Calculated properties

r²SCAN predicts that NaScAs2O7 (space group C2) has an average electron effective mass of 0.57 m₀.

r²SCAN predicts that tetragonal SiO₂ (space group I4̄2d) has a square of the largest thickness-shear coupling factor k of 2.0 %, a largest effective e_31 of a substrate-clamped film of 0.21 C/m² and a maximum piezoelectric energy-harvesting figure of merit (FOM) of 1.2 GPa.

HSE12 predicts that a (0 1 0) slab of monoclinic Fe₂Pt₂PdNi (space group Cm) (7.6 Å film) has a calculated energy gap of 0.00 eV.

r²SCAN+rVV10 gives hexagonal LaAlBi₂ (space group P6/mmm) a DOS at E_F of 0.26 per eV per atom.

r²SCAN predicts that 6H-BaTcO₃ has a mean force-constant self-term for Ba of 97 N/m, a mean force-constant self-term for Tc of 430 N/m and a mean force-constant self-term for O of 181 N/m.

r²SCAN+rVV10 gives monoclinic Na₂U₃S₈ (space group C2/m) a convex hull distance ΔE_hull of 83 meV per atom, an atomization energy per atom of 5.00 eV per atom, a calculated density of 4.78 g/cm³ and an energy of formation including the spin-orbit interaction of -1.568 eV per atom.

GGA-PBEsol predicts that CaZn2Al2 (space group P4/mmm) has a C33 of 117.2 GPa, a C44 of 52.85 GPa, a directionally averaged bare plasma frequency of 6.035 eV, a free-carrier plasma energy in the ab plane of 6.367 eV, a Drude ħω_p (c-axis component) of 5.310 eV and a directionally averaged resistivity–mean free path product of 12.91 10⁻¹⁶ Ω m².

r²SCAN gives monoclinic CsTaNiS₃ (space group P2₁/m) a barycentre of the filled part of the S 3p band referenced to the Fermi energy of -4.47 eV.